Simulation summary

TiZrN₂O in C2/m, #12 was studied in MS-B86bl (remark: doubtful: it includes the strain energy of another functional's geometry), where its mixing energy relative to Ti₂N₂O and Zr₂N₂O in the C2/m structure equals -36.93 meV/atom.